compound  symmetry  system  functional  remark  result
Si-I  -  C_Si-In_Si pair  hybrid DFT (HSE06)  -  binding energy Eb (C_Si^0 + In_Si^0 ⇌ (C_Si–In_Si)^0, isolated defects minus complex) 0.66 eV; binding energy Eb (C_Si^0 + In_Si^- ⇌ (C_Si–In_Si)^-, isolated defects minus complex) 0.69 eV
monoclinic ZrO2  -  C_O-Mg_Zr pair  PBE0  the host may rearrange around C_O(+4)  binding energy Eb (C_O^4+ + Mg_Zr^2- ⇌ (C_O–Mg_Zr)^2+, isolated defects minus complex) 3.27 eV
InGaZnO4  P2/m, monoclinic  N_O-V_Ga pair, chemically ordered alloy  hybrid DFT (HSE06)  the host may rearrange around N_O–v_Ga(+1); the host may rearrange around v_Ga(0); v_Ga can rearrange into a lower defect  binding energy Eb (N_O^+ + V_Ga^0 ⇌ (N_O–V_Ga)^+, isolated defects minus complex) 5.26 eV
cubic BAs  F-43m  vacancy of As next to a vacancy of B  hybrid DFT (HSE06)  v_As–v_B can rearrange into a lower defect; v_As(-1) can rearrange into a lower defect  binding energy Eb (V_As^- + V_B^2- ⇌ (V_As–V_B)^3-, isolated defects minus complex) 1.87 eV